First-principles data

## Ca2AgZn3 [Fmmm]
r²SCAN results
ε_2^inter(3 eV): 4.1
ε_2^inter(5 eV): 4.6

## Hf2Nb3P2 [C2/m]
r²SCAN results
ε_2^inter(0.5 eV): 56
ε_2^inter(0.75 eV): 47
ε_2^inter(1 eV): 39
ε_2^inter(1.25 eV): 30
ε_2^inter(1.5 eV): 27
ε_2^inter(2 eV): 23

## AuGe [Fddd]
r²SCAN results
ε_2^inter(3 eV): 9.2
ε_2^inter(5 eV): 4.6

## Zn₅Ni₃ [I4/mmm]
r²SCAN results
ε_2^inter(3 eV): 13
ε_2^inter(5 eV): 9.3

## Ta₂Y₃N₆ [I4/mmm]
r²SCAN results
ε_2^inter(0.5 eV): 1.9
ε_2^inter(0.75 eV): 2.2
ε_2^inter(1 eV): 2.7
ε_2^inter(1.25 eV): 2.5
ε_2^inter(1.5 eV): 2.6
ε_2^inter(2 eV): 1.6

## ZnPt₄Sc₃ [P4/mmm]
r²SCAN results
ε_2^inter(0.5 eV): 51
ε_2^inter(0.75 eV): 26
ε_2^inter(1 eV): 24
ε_2^inter(1.25 eV): 18
ε_2^inter(1.5 eV): 14
ε_2^inter(2 eV): 13

## Ga₄In₃Pd₄ [Immm]
r²SCAN results
ε_2^inter(0.5 eV): 92
ε_2^inter(0.75 eV): 53
ε_2^inter(1 eV): 40
ε_2^inter(1.25 eV): 30
ε_2^inter(1.5 eV): 28
ε_2^inter(2 eV): 16

## Zr₄CaN₅ [Immm]
r²SCAN results
ε_2^inter(0.5 eV): 14
ε_2^inter(0.75 eV): 34
ε_2^inter(1 eV): 15
ε_2^inter(1.25 eV): 9.1
ε_2^inter(1.5 eV): 5.0
ε_2^inter(2 eV): 1.6

## Zn₆Pt₂Ir [C2/m]
r²SCAN results
ε_2^inter(3 eV): 12
ε_2^inter(5 eV): 8.5

## Ni₅CaSb₃ [Cmcm]
r²SCAN results
ε_2^inter(0.5 eV): 68
ε_2^inter(0.75 eV): 47
ε_2^inter(1 eV): 37
ε_2^inter(1.25 eV): 27
ε_2^inter(1.5 eV): 19
ε_2^inter(2 eV): 14

## AlCr₄Mo [F4̄3m]
r²SCAN results
ε_2^inter(0.5 eV): 32
ε_2^inter(0.75 eV): 20
ε_2^inter(1 eV): 25
ε_2^inter(1.25 eV): 40
ε_2^inter(1.5 eV): 61
ε_2^inter(2 eV): 35

## TiYBa₂O₆ [Fm3̄m]
r²SCAN results
ε_2^inter(0.5 eV): 2.7
ε_2^inter(0.75 eV): 0.98
ε_2^inter(1 eV): 0.32
ε_2^inter(1.25 eV): 0.18
ε_2^inter(1.5 eV): 0.22
ε_2^inter(2 eV): 0.66

## PtIr₂Hf [P4/mmm]
r²SCAN results
ε_2^inter(0.5 eV): 13
ε_2^inter(0.75 eV): 16
ε_2^inter(1 eV): 33
ε_2^inter(1.25 eV): 30
ε_2^inter(1.5 eV): 24
ε_2^inter(2 eV): 19

## Ca₆O₅F [C2/m]
r²SCAN results
ε_2^inter(3 eV): 0.07
ε_2^inter(5 eV): 0.06

## Zn₃Dy [Pnma]
r²SCAN results
ε_2^inter(3 eV): 15
ε_2^inter(5 eV): 7.2

## LaGaC [C2/m]
r²SCAN results
ε_2^inter(0.5 eV): 29
ε_2^inter(0.75 eV): 25
ε_2^inter(1 eV): 22
ε_2^inter(1.25 eV): 21
ε_2^inter(1.5 eV): 21
ε_2^inter(2 eV): 18

## Sn5SbTe4 [I4/mmm]
r2SCAN+rVV10 results
ε_2^inter(0.5 eV): 40
ε_2^inter(0.75 eV): 43
ε_2^inter(1 eV): 45
ε_2^inter(1.25 eV): 67
ε_2^inter(1.5 eV): 78
ε_2^inter(2 eV): 33

## GaZn₁₁Sr [C2/m]
r²SCAN results
ε_2^inter(0.5 eV): 89
ε_2^inter(0.75 eV): 79
ε_2^inter(1 eV): 72
ε_2^inter(1.25 eV): 60
ε_2^inter(1.5 eV): 55
ε_2^inter(2 eV): 35

## NiTeSe [P3m1]
r2SCAN+rVV10 results
ε_2^inter(3 eV): 8.0
ε_2^inter(5 eV): 4.1

## Y3Ir2PtIn2Sn [Amm2]
r²SCAN results
ε_2^inter(0.5 eV): 45
ε_2^inter(0.75 eV): 28
ε_2^inter(1 eV): 30
ε_2^inter(1.25 eV): 22
ε_2^inter(1.5 eV): 21
ε_2^inter(2 eV): 14

## Al₅Cu₃La [Cmcm]
r²SCAN results
ε_2^inter(3 eV): 17
ε_2^inter(5 eV): 6.3

## WMnRh2 [P4/mmm]
r²SCAN results
ε_2^inter(0.5 eV): 43
ε_2^inter(0.75 eV): 39
ε_2^inter(1 eV): 34
ε_2^inter(1.25 eV): 33
ε_2^inter(1.5 eV): 33
ε_2^inter(2 eV): 42

## Ag₂OsSc₈ [C2/m]
r²SCAN results
ε_2^inter(0.5 eV): 47
ε_2^inter(0.75 eV): 45
ε_2^inter(1 eV): 33
ε_2^inter(1.25 eV): 25
ε_2^inter(1.5 eV): 21
ε_2^inter(2 eV): 16

## Ni₂NpGe₂ [I4/mmm]
r²SCAN results
ε_2^inter(3 eV): 9.9
ε_2^inter(5 eV): 8.9